First-principles data

Sc12Co5Ga (space group Immm) was studied in DFT (r2SCAN), where its slope of ln(magnetic moment) vs. ln(volume) equals 4.97 and its bulk modulus equals 74.4 GPa.